DFT results

formula  symmetry  functional  result
NbNi  P4/nmm, no. 129  HSE06  volume of the unit cell (Z = 2) 57.06 Å³; volume per atom 14.26 Å³
Ga₁₁S₁₆  P4̄m2, no. 115  r2SCAN  volume of the unit cell 520.0 Å³; number of atoms in the cell 27
Zn2AlSbN4  I-4  r2SCAN  volume of the unit cell 194.9 Å³; number of formula units Z 2
WO3  P4/nmm  PET-OMAD-S (machine-learned potential)  volume of the unit cell (8 atoms) 111.3 Å³